Crystal, Symmetry, System, Theory, Remark, Result
NH4NaPO3F·H2O, Pc, -, r2SCAN+rVV10, -, energy above hull (E_hull) 18 meV atom⁻¹; crystal binding energy relative to isolated atoms 4.07 eV atom⁻¹; crystallographic density D_x 2.02 g cm⁻³
ErNbAl4, F-43m, -, DFT-PBEsol, -, maximum local spin moment 2.639 μB
anatase TiO2, -, "Be_Ti defect, growth conditions giving the lowest defect formation energy", r2SCAN with HSE06 band edges, further charges may be stable, defect formation energy E^f for a mid-gap Fermi level 3.13 eV
amorphous Sn65Zn25Ga10 oxide, -, -, r2SCAN+rVV10, a learned potential made the glass, Born effective charge averaged over Ga atoms 3.03 e; Born effective charge averaged over O atoms -2.07 e; Born effective charge averaged over Sn atoms 4.08 e; Born effective charge averaged over Zn atoms 2.23 e